Simulation summary

## HgZnSe2 (Pna21), holes
HSE06 + SOC results
S (900 K, doping 1e+18 cm⁻³): 624 uV/K
S (900 K, doping 1e+19 cm⁻³): 449 uV/K
S (900 K, doping 1e+20 cm⁻³): 258 uV/K
S (900 K, doping 1e+21 cm⁻³): 105 uV/K